ordered CdS0.75Se0.25 (space group R-3m) by PET-OMAD-S (machine-learned potential) => volume of the conventional unit cell (hexagonal axes, 24 atoms) 488.9 Å³, volume per atom 20.37 Å³
Ti2Ru3Al (space group P4/mmm) by DFT-HSE06 => unit-cell volume (6 atoms) 83.19 Å³, volume per atom 13.86 Å³